Simulation summary

nickel disilicide (110)/scandium dodecaboride (100), fit 2 by r2SCAN+rVV10 → work of separation 2.37 J/m2, shortest nearest-neighbor distance across the interface 2.06 Å, Φ(NiSi₂) − Φ(ScB₁₂) 0.777 eV
barium calcium yttrium oxide BaCa₂Y₆O₁₂ (P-6, No. 174) by DFT-r2SCAN → formation enthalpy -3.61 eV atom⁻¹
V₃MoCr₂ intermetallic (P4/mmm, No. 123) by DFT-r2SCAN → formation enthalpy -0.01 eV atom⁻¹
PdSb₂O₆ (P4₂/mnm, No. 136) by DFT-r2SCAN → absolute local spin moment on Pd including SOC 1.26 μB
ScRh2In (Fm-3m) by DFT-r2SCAN → theoretical electronic band gap 0.00 eV
Y₂Pd₄CuGa₃ intermetallic (P-4m2, No. 115) by DFT-r2SCAN → theoretical electronic band gap 0.00 eV
lanthanum copper arsenide LaCu₂As₂ (P4/nmm, No. 129) by DFT-r2SCAN → mean Bader charge on lanthanum atoms 1.63 e, mean Bader charge on copper atoms 0.04 e, mean Bader charge on arsenic atoms -0.86 e
Fe₂Cu₂Ge₄O₁₃ (P2₁/m, No. 11) by r2SCAN+U (remark: without scattering by spins) → BTE-calculated LTC along the a axis at 300 K using r2SCAN+U 2.89 W/mK, lattice thermal conductivity along the b axis at 300 K (BTE, r2SCAN+U) 2.90 W/mK, κL along c at 300 K (r2SCAN+U, phonon BTE) 3.89 W/mK, phonon thermal conductivity κph in the direction where it is highest, from the Boltzmann equation with r2SCAN+U at 300 K 3.98 W/mK, κl,avg (300 K, isotopically pure, BTE, r²SCAN+U) 3.27 W/mK